Calculated properties

* lanthanum aluminum germanide (I4<sub>1</sub>md), dilute solid solution of zinc: r2SCAN meta-GGA (remark: it replaces Al) heat of solution at saturation -0.15 eV, change of volume -1.4 Å³ per solute atom
* tetradymite-type Sb<sub>2</sub>Te<sub>2</sub>Se, Se 3d5/2 core level: HSE06 hybrid DFT binding energy from the valence band top 53.01 eV
* ScCuAu2 (Pmmn): r2SCAN meta-GGA colour CIELAB (L*) 76, colour CIELAB (a*) 8, colour CIELAB (b*) 7, colour CIELAB (C*) 10
* Ca<sub>3</sub>Au<sub>2</sub>As (P-3m1): r2SCAN meta-GGA absorption of a small sphere in water (400 to 700 nm) 22 μm²/μm³, absorption of a small sphere in water (700 to 1350 nm) 9.2 μm²/μm³
* W26Ge (Im-3m): r2SCAN meta-GGA computed band gap 0.00 eV
* InGaBP<sub>3</sub> (P3m1), +0.5% biaxial strain in the (0001) plane: r2SCAN meta-GGA computed smallest direct gap 0.410 eV
* SrAg<sub>2</sub>BiF<sub>8</sub> (P-1): HSE06 hybrid DFT computed band gap 0.11 eV
* Mg<sub>2</sub>ZnSi, (010)-cut slab, about 8 Å thick (on the ordered crystal's own axes), with Cd for the outermost Mg: HSE06 hybrid DFT density of states within about 0.2 eV of the Fermi level 0.349 states/eV per atom
* C2H7BaO8P (P21/c): r2SCAN+rVV10 electron mass (along a) 4.9 m_e, electron mass (along b) 30 m_e
* ordered Ga<sub>0.75</sub>Al<sub>0.25</sub>Sb (P-43m), at 2 GPa: r2SCAN meta-GGA (remark: doubtful: the differences between the cells may be largely numerical noise or rounding) lowest optical phonon at the zone centre (negative if imaginary) 36.49 cm⁻¹
* Ag<sub>2</sub>NiTeO<sub>5</sub> (C2/m): r2SCAN+U (remark: the magnetic order is undecided) largest atomic moment 1.68 μB, magnetisation 0.00 T, lead of parallel spins over the best other order -1 meV per magnetic atom
* MnRhIrGa (F-43m): r2SCAN meta-GGA shear modulus 88.5 GPa, Young's modulus 234 GPa, Poisson ratio 0.32, density 12.7 g/cm³, hydrostatic bulk modulus 218 GPa, universal anisotropy index 1.1